Calculated properties

HSE06 gives SiAsSe [C2/m, No. 12] a computed least direct gap of 1.73 eV and a computed band gap with spin-orbit coupling of 1.58 eV. r²SCAN predicts that the (100) surface of MoSi2 [Pnma] (ending in Si over Si and 2 Mo) has a surface energy of 2.49 J/m². r²SCAN + spin-orbit coupling predicts that Ti2CoIr2AuAl2 [P-4m2, No. 115] has a magnetic anisotropy constant of 0.69 MJ/m³, a magnetic anisotropy energy of 0.50 meV per magnetic atom and a spin magnetisation of 0.20 T. r²SCAN shifted to the HSE06 gap predicts that CaYb(CN2)Cl2 [Cm, No. 8] has an onset of direct absorption at 1 per μm of 3.26 eV, a computed onset above band gap of 0.05 eV, an onset of direct absorption at 10 per μm of 3.36 eV, a direct absorption at 589 nm of 0.00 per μm and an efficiency of an ideal solar cell 0.5 μm thick by direct absorption of 2.5 %. r²SCAN predicts that the barium palladium oxide BaPdO2 [Cmcm, No. 63] (at 600 K) has a cubic forces at classical thermal displacements percent of harmonic of 24, a four phonon percent of heat carrying phonons scattering of 11 and a tunnelling percent of conductivity of 6. r²SCAN predicts that the Sr-Ca-Mg compound Sr3CaMg8 [R3m, No. 160] has a reflectance (450 nm) of 50 %, a reflectance (550 nm) of 78 %, a reflectance (633 nm) of 82 % and a reflectance (650 nm) of 82 %. r²SCAN predicts that the lithium thallium calcium oxide LiTlCaO3 [P21/m, No. 11] has an energy above hull of 79 meV/atom, a cohesive energy of 4.22 eV/atom, a density of 6.48 g/cm³ and a formation energy with spin-orbit coupling of -1.832 eV/atom. r²SCAN gives the Zr-Zn-Bi compound Zr6ZnBi [Pm-3, No. 200] a shear modulus of 49.6 GPa, a Young's modulus of 128 GPa, a Poisson ratio of 0.29, a density of 7.76 g/cm³, a hydrostatic bulk modulus of 100 GPa and a universal anisotropy index of 0.29. LDA+U predicts that the rubidium chromium tin selenide RbCrSnSe4 [P1, No. 1] (P1 order with 67% unlike pairs) (remark: doubtful: it includes the strain energy of another functional's geometry) has an energy relative to the Pm order of 1.459 meV/atom. PBEsol predicts that the calcium silver tin sulfide CaAg2SnS4 [I222, No. 23] has a volume of 22.5 Å³ per atom. r²SCAN predicts that the calcium palladium phosphide Ca2Pd6P3 [P-62m, No. 189] has an absorption of a small sphere in water (400 to 700 nm) of 16 μm²/μm³ and an absorption of a small sphere in water (700 to 1350 nm) of 5.1 μm²/μm³. r²SCAN+U, scaled to measurement predicts that the thallium calcium cadmium fluoride Tl2CaCdF6 [Pmma, No. 51] has an energy of Mn²⁺'s emission from r2SCAN+U of 2.20 eV. r²SCAN predicts that Y6C3S [P21/m] has a net magnetic moment of 0.01 μB per atom. r²SCAN + spin-orbit coupling gives Ba2Sc2(B2O5)(BO3)2 [C2/c, No. 15] a valence spin splitting of 0.00 meV, a valence spin splitting coefficient α of 0.00 eV Å, a conduction spin splitting of 0.00 meV and a conduction spin splitting coefficient α of 0.00 eV Å. r²SCAN gives the dysprosium iridium telluride Dy7Ir2Te2 [Imm2, No. 44] an interband ε2 (3 eV) of 10 and an interband ε2 (5 eV) of 7.9. r²SCAN gives KNbO(P2O7) [P21/c] a field gradient Vzz (K) of 1.93 ×10²¹ V/m², a field gradient's asymmetry (K) of 0.70, a quadrupole coupling size (K) of 2.81 MHz, a highest NQR line (K) of 1.52 MHz, a field gradient Vzz (Nb) of -6.65 ×10²¹ V/m² and a field gradient's asymmetry (Nb) of 0.16. rev-vdW-DF2 predicts that nitronium nitrate (N2O5) (at 1 GPa) has a mean electron effective mass of 8.24 electron masses. r²SCAN+U+rVV10 gives TiVI6 [P-31m] an energy above hull of 11 meV/atom, a density of 4.95 g/cm³ and a formation energy with spin-orbit coupling of -0.736 eV/atom. r²SCAN+rVV10 predicts that cubic LaPd3(111) grown on hexagonal BN(0001) has a shortest distance across of 3.10 Å and an interface dipole of 0.822 eV. r²SCAN predicts that the La-Y-Ag compound LaY2Ag [P4/mmm, No. 123] has a nearest neighbours (Y–Ag) of 3.15 Å and a nearest neighbours (La–Y) of 3.67 Å. r²SCAN with HSE06 band edges predicts that Ti on Ta's site in ScTaO4 [Pnc2] has a transition level above valence band (+2/+1) of 0.71 eV, a transition level below conduction band (+2/+1) of 4.53 eV, a transition level above valence band (+1/0) of 0.73 eV, a transition level below conduction band (+1/0) of 4.51 eV, a transition level above valence band (0/-1) of 1.08 eV and a transition level below conduction band (0/-1) of 4.16 eV. r²SCAN+U predicts that MnTiGeO5 [Pnnm] has a largest atomic moment of 4.03 μB, a magnetisation of 0.00 T and a lead of parallel spins over the best other order of -2 meV per magnetic atom. PBEsol+DMFT predicts that Ni2AgSb [P4/mmm] has a largest lasting moment of a d shell in the paramagnet of 0.096 μB, a largest instantaneous moment of a d shell of 0.948 μB and a mass enhancement of the quasiparticles of 1.421. MACE-MPA-0+D3(BJ) (machine-learned potential) gives Zn7S3Se4 [Imm2, No. 44] (-0.5% biaxial strain in the (001) plane) a volume of 21.3 Å³ per atom.